AlVO2 (space group R-3m); DFT-LDA (remark: without LO-TO splitting); highest-frequency Γ mode without LO–TO splitting: 671 cm-1
Na4(O2)3 (space group R3c); HSE06 hybrid DFT; computed direct band gap: 0.24 eV
Pr3Si2O7Cl3 (space group P2_1); r2SCAN meta-GGA; 3p orbital population per Cl atom (occupied states): 5.4; occupied Cl 3p band center relative to the valence band maximum: -1.41 eV
Zr4P2Se3S (space group Pm); DFT-LDA (remark: doubtful); density of electronic states g(E) within roughly 0.2 eV on either side of the Fermi level: 0.377 states/eV per atom
Rb3Cl2Br (space group P-3m1); DFT (PBEsol); elastic stiffness coefficient c33: 22.10 GPa; elastic stiffness coefficient c44: 12.51 GPa; Poisson's ratio (Voigt–Reuss–Hill average): 0.286; aggregate compressional wave velocity VP: 2.929 km/s; aggregate shear-wave velocity VS: 1.604 km/s; Debye characteristic temperature from elastic data: 160.4 K
Cu2KRbF8 (space group I-4); r2SCAN meta-GGA; electron DOS mass mde: 7.2 m_0; conduction band effective density of states Nc at 300 K: 4.8e+20 per cm³; energy separation to the next conduction band: 0.00 eV; effective hole mass: 48 m_0; hole DOS mass mdh: 41 m_0; effective density of states in the valence band at 300 K: 6.5e+21 per cm³
Sn2Be3P4Se (space group P222); r2SCAN meta-GGA; V/N: 19 Å³ per atom
AlMnY3S7 (space group P6_3); r2SCAN meta-GGA; highest lattice vibrational frequency: 495 cm-1; highest LO phonon frequency at Γ: 494 cm-1; ⟨ωph⟩: 214 cm-1; TD derived from the average phonon frequency: 411 K; maximum phonon gap: 67 cm-1; zero-point energy: 39.8 meV/atom
orthoferrite YFO; r2SCAN+U; computed energy gap: 2.7 eV; vs lab value: band gap = 2.58 eV (indirect, n-type)
chalcopyrite InAlAs2 (space group I-42d); r2SCAN meta-GGA; hydrogenic donor binding energy: 7.5 meV; effective donor Bohr radius aD: 77.1 Å; effective static dielectric constant seen by a point charge: 12.4
Co2CsP2 (space group I4/mmm); r2SCAN meta-GGA; N_3d(EF) of Co in states/(eV·Co atom): 0.54; N_3p(EF) of P in states/(eV·P atom): 0.29
Pd2CrO6 (space group P-1), at 300 K; r2SCAN+rVV10; κ_lat: 22 W/(m·K); phonon thermal conductivity of the isotopically pure crystal: 22 W/(m·K); lattice thermal conductivity at a crystallite size of 100 nm: 13 W/(m·K); lattice thermal diffusivity: 8.0 mm²/s; CV per unit volume: 2.69 MJ/(m³ K); anharmonic phonon line width in % of frequency (heat-capacity-weighted average): 1.4
VNi3 (101) (I4/mmm)/praseodymium(III) oxide (0001) (P-3m1) stack; r2SCAN+rVV10 (remark: this method failed a lab check: work of separation); work of separation per unit area: 2.30 J m⁻²
BaSrTe4 (space group P4/nbm); HSE06+SOC; intrinsic carrier concentration at 600 K: 8.1e+15 per cm³; intrinsic carrier concentration at 900 K: 3.6e+17 per cm³
CdPb2S2Se (010) (space group P1), t_film = 4.2 Å; HSE06 hybrid DFT; E_vac − E_CBM: 3.2 eV
V5Co (space group P2/m); HSE06 hybrid DFT; V/N: 12 Å³ per atom